First-principles data

Crystal; Space group; Theory; Result
CsHgScSe3; Cmcm; r2SCAN+rVV10; "avg. Bader charge (Cs) 0.80 e; avg. Bader charge (Hg) 0.24 e; avg. Bader charge (Sc) 1.83 e; avg. Bader charge (Se) -0.96 e"
Rh5Ru2V; Fmm2, no. 42; r²SCAN; "avg. Bader charge (V) 1.26 e; avg. Bader charge (Ru) 0.04 e; avg. Bader charge (Rh) -0.27 e"
BaCdF8Sn2; P2/m, no. 10; r2SCAN+rVV10; "avg. Bader charge (Ba) 1.74 e; avg. Bader charge (Cd) 1.50 e; avg. Bader charge (Sn) 1.60 e; avg. Bader charge (F) -0.80 e"
Sc4InSiC2; P-6m2; r²SCAN; "avg. Bader charge (Sc) 1.65 e; avg. Bader charge (In) -1.00 e; avg. Bader charge (Si) -1.20 e; avg. Bader charge (C) -2.21 e"
GeOsSc; P-62m, no. 189; r²SCAN; "avg. Bader charge (Sc) 1.59 e; avg. Bader charge (Os) -1.03 e; avg. Bader charge (Ge) -0.57 e"
Ti3Ir2In3; P-62m; r²SCAN; "avg. Bader charge (Ti) 1.42 e; avg. Bader charge (Ir) -1.81 e; avg. Bader charge (In) -0.21 e"
CuO8Pt3; R-3m, no. 166; r2SCAN+U+rVV10; "avg. Bader charge (Cu) 1.34 e; avg. Bader charge (Pt) 1.70 e; avg. Bader charge (O) -0.81 e"
Al2Th3; P4/mbm, no. 127; r²SCAN; "avg. Bader charge (Th) 0.66 e; avg. Bader charge (Al) -0.98 e"